DFT results

formula & symmetry & method & result \\
\hline
Au$_{4}$Zn & I4/mmm & MACE-MPA-0 (machine-learned potential) & cell volume V 173.6 Å³; number of atoms in the cell 10 \\
Pt$_{15}$Sc$_{16}$RuO$_{56}$ & R$\bar{3}$m & r2SCAN & cell volume V (hexagonal axes) 2875 Å³; number of atoms in the cell 264 \\
rhombohedral LaAlO$_{3}$ & - & optB86b-vdW & cell volume V (hexagonal axes) 328.5 Å³; number of formula units Z 6 \\
BaMoSe$_{3}$ & P6$_{3}$/mmc & PET-OMat-S (machine-learned potential) & cell volume V (10 atoms) 263.5 Å³; volume per atom 26.35 Å³ \\
AuPdAl$_{4}$ & Cccm & PBEsol & cell volume V (24 atoms) 395.2 Å³ \\
MgCoRh$_{2}$ & P4/mmm & r2SCAN & cell volume V 55.80 Å³; number of formula units Z 1 \\
InSbSeTe2 & C2/m & r²SCAN+D4 & cell volume V (20 atoms) 616.8 Å³; volume per atom 30.84 Å³ \\
MgCu7S5Se3 & P3m1 & SOGGA & cell volume V (Z = 1) 292.3 Å³; volume per atom 18.27 Å³ \\
Lu$_{4}$Ni$_{7}$Ge$_{6}$ & Im$\bar{3}$m & PBE & cell volume V (Z = 2) 528.0 Å³ \\
VAu$_{4}$ & C2/m & r2SCAN & cell volume V (Z = 2) 170.1 Å³ \\
MAX-phase Ti$_{2}$GaN & - & r2SCAN & cell volume V (Z = 2) 103.1 Å³ \\
Ti3MoCu2 & P-3m1 & EAM (force field) & cell volume V 93.98 Å³; number of formula units Z 1 \\
Cs2SrF4 & I4/mmm & r2SCAN & cell volume V (Z = 2) 335.0 Å³ \\
KTi3Si2O(PO4)6 & P-31c & r²SCAN+U & cell volume V (Z = 2) 1029 Å³; volume per atom 13.90 Å³ \\
Ni$_{4}$BSi & P4/mmm & HSE06 & cell volume V (6 atoms) 63.58 Å³; volume per atom 10.60 Å³ \\
theta-Al$_{2}$O$_{3}$ & - & rigid-ion Morse (force field) & cell volume V (20 atoms) 178.7 Å³ \\